1. Ir$_4$LaB$_4$ in P4$_2$/n: r2SCAN cell volume V (18 atoms) 235.8 Å³
2. CdMgSe$_2$ in P4/mmm: PBEsol cell volume V 85.51 Å³, number of atoms in the cell 4, volume per atom 21.38 Å³
3. RuHfZnO$_6$ in P$\bar{1}$: r2SCAN cell volume V (Z = 8) 810.0 Å³
4. HgBeS$_2$ in I$\bar{4}$2d: TPSS cell volume 313.4 Å³, number of atoms in the cell 16
5. RhPt$_3$Se$_8$ in R$\bar{3}$m: r2SCAN+rVV10 volume of the conventional unit cell (hexagonal axes, Z = 3) 783.7 Å³
6. ScCsSe$_2$ in P$\bar{3}$m1: r2SCAN volume of the conventional unit cell (Z = 1) 118.5 Å³, volume per atom 29.61 Å³
7. CoPt6Fe5 in Cmmm: SevenNet-0 (machine-learned potential) unit cell volume 330.4 Å³, number of formula units Z 2
8. Nb$_4$Ag$_2$O$_{11}$ in Cc: r2SCAN unit-cell volume 833.0 Å³, number of formula units Z 4
9. Hf$_2$LuKSe$_6$ in Amm2: PET-OMat-S (machine-learned potential) unit-cell volume (20 atoms) 582.5 Å³
10. Mn$_2$NbZr in P4/mmm: r2SCAN unit cell volume 69.48 Å³, number of formula units Z 1
11. Zn$_3$HgSnS$_3$Te$_2$ in Cm: r2SCAN cell volume 517.5 Å³, number of formula units Z 2
12. CoMn$_3$Sb$_5$ in P6$_3$/mmc: r2SCAN+rVV10 unit cell volume 398.2 Å³, number of atoms in the cell 18, volume per atom 22.12 Å³
13. Cd$_4$STe$_3$ in I$\bar{4}$2m: Stillinger-Weber (force field) volume of the unit cell 503.7 Å³, number of formula units Z 2
14. γ-GaSe in R3m: r2SCAN+D3(BJ) volume of the unit cell (hexagonal axes, Z = 6) 294.0 Å³
15. Be$_2$Ge$_2$P$_3$Sb in C2: MACE-MPA-0 (machine-learned potential) unit-cell volume 311.2 Å³, number of formula units Z 2, volume per atom 19.45 Å³
16. PtTiO$_4$ in I4$_1$md: MACE-MPA-0+D3(BJ) (machine-learned potential) unit-cell volume 260.5 Å³, number of formula units Z 4
17. AlMn$_2$Ge in I4mm: r2SCAN (remark: doubtful: the cells may be in different spin or electronic states, so their differences needn't come from the stated change) volume of the unit cell 106.5 Å³, number of formula units Z 2
18. Pb$_3$BaO$_4$ in Pm: r2SCAN+D3(BJ) unit cell volume (8 atoms) 154.5 Å³
19. Hf5W4 in P-3m1: PBEsol unit-cell volume 165.8 Å³, number of formula units Z 1
20. Ga3NP2 in Imm2: MACE-MPA-0 (machine-learned potential) unit cell volume 209.6 Å³, number of atoms in the cell 12, volume per atom 17.47 Å³
21. TlCl in Pm-3m: r2SCAN+rVV10 volume of the unit cell (2 atoms) 54.60 Å³
22. C$_2$H$_{14}$Cl$_2$CuN$_{10}$O$_{14}$ in P$\bar{1}$: r2SCAN+rVV10 cell volume 403.3 Å³, number of atoms in the cell 43
23. ReSnS$_3$Se in P3m1: rev-vdW-DF2 unit cell volume 126.3 Å³, number of formula units Z 1
24. RuZrC in P$\bar{6}$2m: r2SCAN unit cell volume (Z = 3) 113.7 Å³